Computed values

r2SCAN+rVV10 gives C10H10AgF6N4PS (No. 18) a pressure coefficient of the band gap dE_g/dP of -31.0 meV/GPa, a calculated derivative of the band gap with respect to ln V of 0.64 eV, a calculated volume deformation potential of the minimum direct band gap of 0.52 eV and a bulk modulus B of 20.6 GPa.

r2SCAN+rVV10 gives SnSeS (No. 31) a pressure coefficient of the band gap dE_g/dP of -76.6 meV/GPa, a calculated derivative of the band gap with respect to ln V of 1.83 eV, a calculated volume deformation potential of the minimum direct band gap of 1.56 eV and a bulk modulus B of 23.9 GPa.

r2SCAN meta-GGA predicts that TbAsO4 (I41/amd) (remark: 4f levels left out) has a pressure coefficient of the band gap dE_g/dP of 41.5 meV/GPa, a calculated derivative of the band gap with respect to ln V of -5.85 eV, a calculated volume deformation potential of the minimum direct band gap of -5.85 eV and a bulk modulus B of 141 GPa.

r2SCAN+rVV10 gives Ca4BiNTe (Cmcm) a pressure coefficient of the band gap dE_g/dP of -45.5 meV/GPa, a calculated derivative of the band gap with respect to ln V of 2.27 eV, a calculated volume deformation potential of the minimum direct band gap of 1.75 eV and a bulk modulus B of 49.8 GPa.

r2SCAN meta-GGA predicts that GaSb3(PO4)6 (No. 146) has a pressure coefficient of the band gap dE_g/dP of 99.6 meV/GPa, a calculated derivative of the band gap with respect to ln V of -7.19 eV, a calculated volume deformation potential of the minimum direct band gap of -7.55 eV and a bulk modulus B of 72.2 GPa.

r2SCAN+rVV10 gives Ba2(H2PO3)2(C2O4) (No. 15) a pressure coefficient of the band gap dE_g/dP of -14.5 meV/GPa, a calculated derivative of the band gap with respect to ln V of 0.75 eV, a calculated volume deformation potential of the minimum direct band gap of 0.50 eV and a bulk modulus B of 51.5 GPa.